Simulation summary

## tetragonal Zn₃Y₂Ca (P4/mmm)
r2SCAN meta-GGA results
ρ × λ (worst axis): 19.2 ×10⁻¹⁶ Ω m²

## ZnZr4N2S (P-6m2)
r2SCAN meta-GGA results
ρ × λ (worst axis): 31.7 ×10⁻¹⁶ Ω m²

## tetragonal BiAu₇Ba₂ (P4̄m2)
r2SCAN meta-GGA results
ρ × λ (worst axis): 61.1 ×10⁻¹⁶ Ω m²